Simulation summary

At the AM05 level, Cs4Zn2SnSi (space group Amm2) shows a calculated energy band gap of 0.53 eV.

At the r²SCAN level, orthorhombic LaIn2 (space group Imma, No. 74) shows a density of 7.17 g/cm^3, a decomposition energy (negative if stable) of -14 meV atom⁻¹, a cohesive energy of 3.58 eV/atom and a density of states at the Fermi energy of 0.43 per eV per atom.

According to r²SCAN, farringtonite (Mg3(PO4)2) has a phonon contribution to the Helmholtz free energy (T = 50 K) of 93 meV atom⁻¹, a phonon contribution to the Helmholtz free energy (T = 100 K) of 93 meV atom⁻¹, a phonon contribution to the Helmholtz free energy (T = 200 K) of 87 meV atom⁻¹, a phonon contribution to the Helmholtz free energy (T = 298 K) of 75 meV atom⁻¹, a phonon contribution to the Helmholtz free energy (T = 600 K) of 8 meV atom⁻¹ and a phonon contribution to the Helmholtz free energy (T = 1000 K) of -133 meV atom⁻¹.

At the r2SCAN+U level, hexagonal YFeO3 (space group P6_3/mmc, No. 194) shows an effective hole mass parallel to the ab plane of 4.7 m_0 and a hole effective mass along c of 4.0 m_0.

At the r²SCAN level, orthorhombic FeAl (space group Imma, No. 74) shows an elastic constant C44 of 42.2 GPa, an elastic constant C55 of 157 GPa and an elastic constant C66 of 120 GPa.

According to r²SCAN, Ni5Cu7 (space group Cmmm) has a saturation magnetisation μ_0M_s of 0.20 T and an electron spin polarisation at εF of -49 %.

At the PBEsol+D3(BJ) level, Cs2SrMg2S4 (space group C2/m) (+1.6% biaxial strain in the (001) plane) shows an average volume per atom of 28.0 Å3/atom.

According to r²SCAN, tetragonal ScZr2Rh3 (space group P4/mmm, No. 123) has a Sc 3d orbital occupancy per atom of 1.7, an occupied Sc 3d band centre relative to EF of -2.81 eV, a Zr 4d orbital occupancy per atom of 2.9, an occupied Zr 4d band centre relative to EF of -3.10 eV, a Rh 4d orbital occupancy per atom of 8.4 and an occupied Rh 4d band centre relative to EF of -3.21 eV.

At the r2SCAN+rVV10 level, amorphous silicon calcium titanium aluminum oxide (Ca/(Si+Ca+Ti+Al) = 0.16, Ti/(Si+Ca+Ti+Al) = 0.15, Al/(Si+Ca+Ti+Al) = 0.11) (remark: a learned potential made the glass) shows a harmonic phonon specific heat at 100 K of 0.268 kJ/(kg K), a harmonic phonon specific heat at 150 K of 0.419 kJ/(kg K), a harmonic phonon specific heat at 200 K of 0.542 kJ/(kg K), a harmonic phonon specific heat at 250 K of 0.643 kJ/(kg K), a harmonic phonon specific heat at 300 K of 0.725 kJ/(kg K) and a harmonic phonon specific heat at 400 K of 0.845 kJ/(kg K).

According to r²SCAN, Y4W2Ge3C3 (space group C2/c) has an EFG tensor eigenvalue Vzz for W of 13.9 ×10²¹ V/m² and a quadrupole asymmetry parameter for tungsten of 0.54.

At the r²SCAN level, FeIrAl2 (space group P4/mmm) shows a density of states at the Fermi level of 0.15 per eV per atom.

According to r2SCAN+rVV10, GeBi2Te4 on GaS has an Eb of 13.3 meV/Å², a vdW gap width of 3.58 angstrom and an interfacial dipole shift of 0.00940 eV.